DFT results

Calculations on ReO3-type tungsten(VI) oxide with PET-OMAD-S (machine-learned potential) yield a cell volume (Z = 1) of 55.13 Å³. With GFN1-xTB (tight binding), we obtain for PtSe2 (Pa-3) a unit cell volume of 241.7 Å³ and a number of formula units Z of 4. With PET-OMAD-S (machine-learned potential), we obtain for Ta3Nb intermetallic (Fm-3m, No. 225) a unit cell volume of 282.3 Å³ and a number of atoms in the cell of 16. Calculations on Zn2GaO2N (P63mc, No. 186) with r2SCAN yield a unit cell volume of 139.7 Å³, a number of atoms in the cell of 12 and a volume per atom of 11.64 Å³. With r2SCAN, we obtain for Li5Y3 intermetallic (Amm2, No. 38) (remark: doubtful) a unit cell volume (16 atoms) of 407.8 Å³. Calculations on TaRuIrCo intermetallic (Pmmm, No. 47) with PBEsol yield a unit-cell volume of 54.42 Å³ and a number of atoms in the cell of 4. With PET-OMat-S (machine-learned potential), we obtain for NiRh2Ti3 (P-3m1) a volume of the unit cell (Z = 1) of 87.40 Å³. Calculations on Cs3Na3As2 (P3m1) with SG4 yield a cell volume of 305.9 Å³ and a number of formula units Z of 1.